Simulation summary

compound  symmetry  system  method  result
NbAsO5  P-1  -  DFT (r2SCAN)  bulk modulus 152 GPa
Li4WO5  P-1  -  DFT (r2SCAN)  energy above hull 0.0 meV/atom; cohesive energy 5.24 eV/atom; density 5.48 g/cm³; formation energy with spin-orbit coupling -2.388 eV/atom
CoPd2  Cmcm  spins up-up-down-down  DFT (r2SCAN)  net magnetic moment 0.00 μB per atom
In<sub>4</sub>Pd<sub>3</sub>Pt  R3, #146  -  DFT (r2SCAN)  interband ε2 (3 eV) 12; interband ε2 (5 eV) 6.7